DFT results

compound & symmetry & method & remark & result \\
\hline
CoIr$_2$Sc$_3$ & P$\bar{3}$m1 & DFT-HSE06 & other calculations of this phase find no net moment & net moment m per formula unit 0.59 μB \\
FeMg$_2$Sb$_2$ & I$\bar{4}$2d & DFT-r2SCAN & - & magnetic moment 0.00 μB per formula unit \\
NiRb$_4$O$_3$ & P$\bar{1}$ & DFT-r2SCAN & another spin order may be lower & net moment m per formula unit 2.0 μB \\
AlTiSi & Cmcm & DFT-r2SCAN & - & net moment m per formula unit 0.00 μB \\
Y$_2$SiTe & R$\bar{3}$m & r2SCAN+rVV10 & - & total spin moment 0.00 μB/formula unit \\
FeKTeO$_6$ & P312 & r2SCAN+rVV10 & - & magnetic moment 0.00 μB per formula unit \\
MoNbLiO$_6$ & P2$_1$ & r2SCANh & - & net magnetic moment 0.00 μB/formula unit \\
layered perovskite distrontium ruthenate & I4/mmm & DFT (LDA) & - & total magnetic moment 0.00 μB/formula unit \\
Zr$_9$Te$_8$ & Imm2 & DFT-r2SCAN & - & magnetic moment per formula unit 0.00 μB \\
LaTl$_3$O$_3$ & C2/m & r2SCAN+rVV10 & - & total spin moment 0.00 μB per formula unit \\
HgLi$_2$Se$_2$ & P3m1 & r2SCAN+rVV10 & - & net magnetic moment 0.00 μB/formula unit \\
Al$_2$V$_3$B$_2$ & Cmmm & DFT-r2SCAN & - & total spin moment 0.00 μB/formula unit \\
BeMgH$_4$ & I4$_1$/a & DFT-r2SCAN & - & magnetic moment 0.00 μB per formula unit \\
L12 Mn$_3$Sb & - & DFT (LDA) & - & total magnetization 9.04 μB per formula unit \\
Ni$_7$Yb$_3$B$_2$ & R$\bar{3}$m & DFT-r2SCAN & - & magnetic moment 0.10 μB/formula unit \\
MnPuGe & P6$_3$/mmc & DFT-r2SCAN & - & net magnetic moment 1.37 μB/formula unit \\
NbAgS$_2$ & P6$_3$/mmc & r2SCAN+rVV10 & - & total spin moment per formula unit 0.00 μB \\
Fe9Co16Si7 & Fm-3m & DFT-r2SCAN & - & magnetic moment 51.61 μB/formula unit \\
MnCu$_2$GeTe$_4$ & Fmm2 & DFT-r2SCAN & another spin order may be lower & total magnetization 4.96 μB per formula unit \\
VNiSi & F-43m & WC & another spin order may be lower & net moment per formula unit 0.86 μB \\
HfMnCu$_2$S$_4$ & C2/m & r2SCAN+rVV10 & - & magnetic moment 0.00 μB/formula unit \\
Co$_4$PrB & P6/mmm & DFT-r2SCAN & 4f moments left out; the magnetic order is undecided & total spin moment per formula unit 4.41 μB \\
InHf$_2$B$_2$ & P$\bar{6}$m2 & DFT-r2SCAN & - & total magnetic moment 0.00 μB per formula unit \\
NaSbMn$_2$O$_6$ & P4mm & DFT-r2SCAN & another spin order may be lower & magnetic moment per formula unit 6.02 μB \\